formula & symmetry & theory & result \\
\hline
FeCoPt & P6$_{3}$/mmc, hexagonal & DFT-r2SCAN & imaginary part of the interband dielectric function at 3 eV 17; imaginary part of the interband dielectric function at 5 eV 6.6 \\
Li$_{8}$Hg$_{2}$In & R$\bar{3}$m, rhombohedral & DFT-r2SCAN & imaginary part of the interband dielectric function at 3 eV 7.8; imaginary part of the interband dielectric function at 5 eV 3.0 \\
V$_{3}$PtC & Imma, orthorhombic & DFT-r2SCAN & imaginary part of the interband dielectric function at 0.5 eV 57; imaginary part of the interband dielectric function at 0.75 eV 59; imaginary part of the interband dielectric function at 1 eV 49; imaginary part of the interband dielectric function at 1.25 eV 36; imaginary part of the interband dielectric function at 1.5 eV 33; imaginary part of the interband dielectric function at 2 eV 24 \\
Sc$_{2}$ZnIn$_{3}$ & Fmmm, orthorhombic & DFT-r2SCAN & imaginary part of the interband dielectric function at 0.5 eV 33; imaginary part of the interband dielectric function at 0.75 eV 31; imaginary part of the interband dielectric function at 1 eV 28; imaginary part of the interband dielectric function at 1.25 eV 27; imaginary part of the interband dielectric function at 1.5 eV 25; imaginary part of the interband dielectric function at 2 eV 22 \\